Computed values

- Cu₂ZnSnSe₄ in I4̄2m, #121, Sb substitutional on Sn (Sb_Sn): r2SCAN with HSE06 band edges ZPL for capture of a valence-band hole (initial charge state 0) 0.41 eV, relaxation energy for hole capture in charge state 0 0.17 eV, avg. phonon energy (h⁺ capture at q = 0) 19 meV, lower limit on the Huang–Rhys factor for hole capture by a center of charge 0 8.5, crossing-point barrier for nonradiative multiphonon hole capture by the center in charge state 0 0.09 eV, PL peak position for radiative hole capture by the 0 charge state 0.25 eV
- IrPt₄Pd₃ in C2/m, #12, neutral Pd vacancy (V_Pd) (next to 4 Pd and 8 Pt), 32-atom cell: DFT-PBEsol density of states within about 0.4 eV of the Fermi energy 1.421 states/eV per atom